Mg₆InBi₅ (#2) by r²SCAN+rVV10 => states at the Fermi level 0.31 per eV per atom